DFT results

r2SCAN+rVV10 run on niobium oxide diiodide (NbOI2) in No. 5, (100) facet, I termination above I and Nb2O2, from the bulk band edges finished: surface ionization potential (IP) = 5.47 eV
r²SCAN run on K2AgVS4 (010) in No. 70, film thickness 12.8 Å finished: surface ionization potential (IP) = 4.98 eV
r²SCAN run on Na3Ca2SbS6 (131) in No. 12 finished: surface ionization potential (IP) = 5.37 eV
HSE run on Cs3MgH5 in I4/mcm, (110) surface, ending in Cs2H2 over Cs, from the bulk band edges finished: surface ionization potential (IP) = 4.05 eV
r²SCAN run on Zr2WO4(PO4)2 in Pbcn, (010) surface, ending in 2 O over 2 O (out of WO2), W (out of WO2) and 2 P, from the bulk band edges finished: surface ionization potential (IP) = 10.26 eV
r2SCAN+U run on Li2FeBr4 in Cmmm, (110) surface, ending in half a plane of Li over 2 Br, from the bulk band edges finished: surface ionization potential (IP) = 5.84 eV
HSE run on Ga2GeS (110) in No. 122, Ga2GeS termination above Ga2GeS, from the bulk band edges finished: surface ionization potential (IP) = 5.36 eV
HSE run on SrCaSn2O6 (100) in No. 31, 2 O termination above 2 Sn, from the bulk band edges finished: surface ionization potential (IP) = 7.12 eV
HSE run on RhAsO4 (101) in No. 109, O termination above RhO2, from the bulk band edges finished: surface ionization potential (IP) = 7.51 eV
HSE run on Mg3Se2S (010) in No. 9, Mg2Se2 termination above Mg2SeS, from the bulk band edges finished: surface ionization potential (IP) = 6.93 eV
HSE run on Y2ZnS4 in Pnma, (110) surface, ending in 2 S over ZnS2, from the bulk band edges finished: surface ionization potential (IP) = 7.06 eV
HSE run on P2Se2O9 in Cc, (010) surface, ending in O (out of SeO2) over SeO (out of SeO2) and PO, from the bulk band edges finished: surface ionization potential (IP) = 9.43 eV
r²SCAN run on YNiSb in F-43m, (100) surface, ending in YSb over Ni, from the bulk band edges finished: surface ionization potential (IP) = 3.39 eV
r²SCAN run on ZnPt3O6 (021) in No. 65, 2 O termination above O, from the bulk band edges finished: surface ionization potential (IP) = 5.65 eV
HSE run on Ag2Cu(NO3)4 in P-1, (100) surface, ending in half a plane of O over NO (out of NO3) and O, from the bulk band edges finished: surface ionization potential (IP) = 8.36 eV
r²SCAN run on DyMoO4Cl in C2/m, (001) surface, ending in Cl over Dy, 2 O, O and Mo, from the bulk band edges (remark: 4f levels left out) finished: surface ionization potential (IP) = 8.96 eV
r²SCAN run on Sr2Ti2As2OF2 (101) in No. 139, F termination above Sr, from the bulk band edges finished: surface ionization potential (IP) = 2.32 eV
HSE run on Cu2MgSiSe2S2 (001) in No. 42, half a plane of Cu termination above 2 Se, from the bulk band edges finished: surface ionization potential (IP) = 5.49 eV
r²SCAN run on ZnCoS2 (112) in No. 115 finished: surface ionization potential (IP) = 5.74 eV
r²SCAN run on Lu4Ti3O12 (02-1) in No. 2 finished: surface ionization potential (IP) = 6.44 eV
HSE run on LiSrN (101) in No. 131, half a plane of Li termination above Sr, from the bulk band edges finished: surface ionization potential (IP) = 2.27 eV
r2SCAN+rVV10 run on C14H12N4PbS2 (100) in No. 7, S (out of HS) termination above half a plane of C, N and Pb, from the bulk band edges finished: surface ionization potential (IP) = 6.70 eV
r²SCAN run on skutterudite Co2Ge3S3 (11-20), S termination above Ge, from the bulk band edges finished: surface ionization potential (IP) = 4.81 eV
HSE run on HgInPSe (11-20) in No. 160, HgInPSe termination above HgInPSe, from the bulk band edges finished: surface ionization potential (IP) = 5.62 eV